Within DFT-PBEsol, Hf2B2N (R-3m) is found to have a volume of the conventional unit cell (hexagonal axes) of 156.8 Å³, a number of atoms in the cell of 15 and a volume per atom of 10.45 Å³.
Within DFT-PBEsol, CuGa7 (Fm-3m, No. 225) is found to have a volume of the conventional unit cell (Z = 4) of 526.9 Å³.
Within DFT-PBEsol, MgTl2SiTeSe3 (Cm, No. 8) is found to have a volume of the conventional unit cell of 428.9 Å³ and a number of atoms in the cell of 16.
ZrVN2 (P4/mmm, No. 123) was studied in MACE-MPA-0 (machine-learned potential) (remark: not the ground state), where its volume of the conventional unit cell (Z = 1) equals 43.03 Å³.
GeSi3O8 (Immm) was studied in DFT-r2SCAN, where its volume of the conventional unit cell equals 195.9 Å³ and its number of formula units Z equals 2.
NbWMo2S8 (Pmm2) was studied in r²SCAN+D3(BJ), where its volume of the conventional unit cell (12 atoms) equals 218.2 Å³.
CaRu2Si2 (I4/mmm, No. 139) was studied in r²SCAN+rVV10, where its volume of the conventional unit cell (10 atoms) equals 167.1 Å³.
Ti5Zn2 (C2/m, No. 12) was studied in DFT-PBEsol, where its volume of the conventional unit cell (14 atoms) equals 217.4 Å³ and its volume per atom equals 15.53 Å³.
Within DFT-r2SCAN, ZnPd5As (P4/mmm, No. 123) is found to have a volume of the conventional unit cell (Z = 1) of 107.6 Å³.
Within mBEEF, Zn2Y (Fd-3m, No. 227) is found to have a volume of the conventional unit cell of 457.3 Å³ and a number of atoms in the cell of 24.
SiOS3 (P31) was studied in DFT-r2SCAN, where its volume of the conventional unit cell (15 atoms) equals 387.9 Å³ and its volume per atom equals 25.86 Å³.
CsScTe2 (R-3m) was studied in DFT-HSE06, where its volume of the conventional unit cell (hexagonal axes) equals 432.5 Å³ and its number of atoms in the cell equals 12.
K2CdGeO4 (I-4, No. 82) was studied in BLYP+U (remark: doubtful: it relaxed to a cell whose proportions differ from the given one's by over 8%), where its volume of the conventional unit cell (16 atoms) equals 295.3 Å³.
Ta3Ru (P4/mmm) was studied in optPBE-vdW, where its volume of the conventional unit cell (Z = 1) equals 68.63 Å³ and its volume per atom equals 17.16 Å³.
wurtzite tin carbide (P6_3mc, No. 186) was studied in DFT-r2SCAN, where its volume of the conventional unit cell (Z = 2) equals 64.20 Å³ and its volume per atom equals 16.05 Å³.
Within PET-MAD-S 1.6 (machine-learned potential), Mg2CdO3 (P42/mmc) is found to have a volume of the conventional unit cell (12 atoms) of 195.4 Å³.